## triclinic Sr4Mg4Co3Sn(PO4)8 [P1, No. 1]
a learned potential, harmonic, at constant volume, without any electrons' part, on a structure that the potential relaxed and DFT didn't results
harmonic heat capacity at 298 K by a learned potential: 879 J/(mol K)

## tetragonal SrRhSn [P4/nmm, No. 129]
r2SCAN results
energy above hull: 18 meV/atom
cohesive energy: 4.18 eV/atom
states at Fermi level: 0.73 per eV per atom
unenhanced Sommerfeld coefficient: 5.13 mJ/(mol K²)
density: 6.62 g/cm³
formation energy with spin-orbit coupling: -0.677 eV/atom

## trigonal Ga2AsSb [P3m1, No. 156]
PBEsol results
lowest optical phonon at the zone centre (negative if imaginary): 40.64 cm⁻¹
mean linear thermal expansion coefficient at 300 K: 6.153 10⁻⁶/K
thermal expansion coefficient across the c axis at 300 K: 6.236 10⁻⁶/K
thermal expansion coefficient along the c axis at 300 K: 5.985 10⁻⁶/K
mean Grüneisen parameter at 300 K: 0.703
heat capacity at constant pressure at 300 K: 94.68 J/(mol K)

## Cr8P5 [Amm2]
r2SCAN results
energy above hull: 20 meV/atom
cohesive energy: 3.88 eV/atom
states at Fermi level: 0.39 per eV per atom
unenhanced Sommerfeld coefficient: 12.1 mJ/(mol K²)
density: 5.35 g/cm³

## hexagonal MoP [P6_3/mmc, No. 194]
PET-OMAD-S (machine-learned potential) results
lowest optical phonon at the zone centre (negative if imaginary): 153.6 cm⁻¹
mean linear thermal expansion coefficient at 300 K: 9.469 10⁻⁶/K
thermal expansion coefficient across the c axis at 300 K: 16.35 10⁻⁶/K
thermal expansion coefficient along the c axis at 300 K: -4.290 10⁻⁶/K
mean Grüneisen parameter at 300 K: 2.317
heat capacity at constant pressure at 300 K: 44.22 J/(mol K)

## cubic MgTiRhGa [F-43m, No. 216]
PBEsol results
lowest optical phonon at the zone centre (negative if imaginary): 168.4 cm⁻¹
mean electronic relative permittivity: 23.42
mean linear thermal expansion coefficient at 300 K: 11.53 10⁻⁶/K
mean Grüneisen parameter at 300 K: 1.936
heat capacity at constant pressure at 300 K: 92.64 J/(mol K)
entropy at 298.15 K: 114.72 J/(mol K)

## monoclinic CuBS2 [P2_1, No. 4]
r2SCAN results
vibrational entropy (50 K): 9.6 J/(mol K)
vibrational entropy (100 K): 29.6 J/(mol K)
vibrational entropy (200 K): 66.8 J/(mol K)
vibrational entropy (298 K): 96.0 J/(mol K)
vibrational entropy (600 K): 156.8 J/(mol K)
vibrational entropy (1000 K): 205.2 J/(mol K)

## monoclinic NbAu8Al2 [C2/m, No. 12]
r2SCAN results
energy above hull: 93 meV/atom
cohesive energy: 3.86 eV/atom
states at Fermi level: 0.40 per eV per atom
unenhanced Sommerfeld coefficient: 10.4 mJ/(mol K²)
density: 15.18 g/cm³
formation energy with spin-orbit coupling: -0.155 eV/atom

## rhombohedral Ru3CuCo3 [R3m, No. 160]
PBEsol+DMFT results
electronic heat capacity coefficient γ: 38.045 mJ/(mol K²)

## α′-Ag3In [Pm-3m, No. 221]
r2SCAN results
isochoric heat capacity (50 K): 56.4 J/(mol K)
isochoric heat capacity (100 K): 84.8 J/(mol K)
isochoric heat capacity (200 K): 95.6 J/(mol K)
isochoric heat capacity (298 K): 98.0 J/(mol K)
isochoric heat capacity (600 K): 99.2 J/(mol K)
isochoric heat capacity (1000 K): 99.6 J/(mol K)

## orthorhombic ScPd3Au4 [Immm, No. 71]
r2SCAN results
energy above hull: 6 meV/atom
cohesive energy: 4.24 eV/atom
states at Fermi level: 0.40 per eV per atom
unenhanced Sommerfeld coefficient: 7.52 mJ/(mol K²)
density: 14.39 g/cm³
formation energy with spin-orbit coupling: -0.489 eV/atom

## angelellite (Fe4O3(AsO4)2) [P-1]
r²SCAN+U results
isochoric heat capacity (50 K): 36 J/(mol K)
isochoric heat capacity (100 K): 119 J/(mol K)
isochoric heat capacity (200 K): 243 J/(mol K)
isochoric heat capacity (298 K): 311 J/(mol K)
isochoric heat capacity (600 K): 386 J/(mol K)
isochoric heat capacity (1000 K): 410 J/(mol K)

## tetragonal Ni9Sn2Sb [P4/mmm, No. 123]
r2SCAN results
energy above hull: 7 meV/atom
cohesive energy: 4.37 eV/atom
states at Fermi level: 0.32 per eV per atom
unenhanced Sommerfeld coefficient: 8.9 mJ/(mol K²)
density: 9.79 g/cm³
formation energy with spin-orbit coupling: -0.123 eV/atom

## Y2NiGa10 [I4/mmm]
r2SCAN results
energy above hull: 38 meV/atom
cohesive energy: 3.60 eV/atom
states at Fermi level: 0.20 per eV per atom
unenhanced Sommerfeld coefficient: 6.1 mJ/(mol K²)
density: 6.58 g/cm³

## TiF [R-3m]
PBEsol+DMFT results
electronic heat capacity coefficient γ: 1.626 mJ/(mol K²)

## orthorhombic Mn3Al5 [Cmmm, No. 65]
r2SCAN results
energy above hull: 8 meV/atom
cohesive energy: 3.73 eV/atom
states at Fermi level: 0.36 per eV per atom
unenhanced Sommerfeld coefficient: 6.80 mJ/(mol K²)
density: 4.40 g/cm³

## tetragonal CaLa2GaN [P4/mmm, No. 123]
r²SCAN+rVV10 results
energy above hull: 0.0 meV/atom
cohesive energy: 4.65 eV/atom
states at Fermi level: 0.32 per eV per atom
unenhanced Sommerfeld coefficient: 3.80 mJ/(mol K²)
density: 5.40 g/cm³

## PdTe2Se4 [Cmmm]
r²SCAN+rVV10 results
energy above hull: 112 meV/atom
cohesive energy: 2.93 eV/atom
states at Fermi level: 0.49 per eV per atom
unenhanced Sommerfeld coefficient: 7.98 mJ/(mol K²)
density: 5.97 g/cm³
formation energy with spin-orbit coupling: -0.036 eV/atom

## tetragonal Zr5In4Ga [P4/mmm, No. 123]
r2SCAN results
energy above hull: 27 meV/atom
cohesive energy: 4.55 eV/atom
states at Fermi level: 0.55 per eV per atom
unenhanced Sommerfeld coefficient: 12.9 mJ/(mol K²)
density: 7.68 g/cm³

## rhombohedral Co4ZnSi3 [R3, No. 146], -0.8% biaxial strain in the (0001) plane
PBEsol+DMFT results
electronic heat capacity coefficient γ: 27.840 mJ/(mol K²)

## tetragonal Y2HfAs3 [I4/mmm, No. 139]
r2SCAN results
energy above hull: 51 meV/atom
cohesive energy: 5.41 eV/atom
states at Fermi level: 0.26 per eV per atom
unenhanced Sommerfeld coefficient: 3.60 mJ/(mol K²)
density: 7.08 g/cm³
formation energy with spin-orbit coupling: -1.543 eV/atom

## Zn5TeSe4 [R3m]
r2SCAN results
vibrational entropy (50 K): 52 J/(mol K)
vibrational entropy (100 K): 142 J/(mol K)
vibrational entropy (200 K): 281 J/(mol K)
vibrational entropy (298 K): 374 J/(mol K)
vibrational entropy (600 K): 544 J/(mol K)
vibrational entropy (1000 K): 670 J/(mol K)

## trigonal Ti6N [P-31m, No. 162]
PBEsol+DMFT results
electronic heat capacity coefficient γ: 19.341 mJ/(mol K²)

## Ga2Al3As5 [Imm2]
r2SCAN results
lowest optical phonon at the zone centre (negative if imaginary): 70.84 cm⁻¹
mean linear thermal expansion coefficient at 300 K: 4.753 10⁻⁶/K
mean Grüneisen parameter at 300 K: 0.655
heat capacity at constant pressure at 300 K: 224.9 J/(mol K)
entropy at 298.15 K: 290.5 J/(mol K)